Calculated properties

| crystal | symmetry | method | ε″ (interband, 0.5 eV) | ε″ (interband, 0.75 eV) | ε″ (interband, 1 eV) | ε″ (interband, 1.25 eV) | ε″ (interband, 1.5 eV) | ε″ (interband, 2 eV) |
|---|---|---|---|---|---|---|---|---|
| AlTc2Pa | No. 123 | DFT-r2SCAN | 44 | 33 | 29 | 23 | 21 | 21 |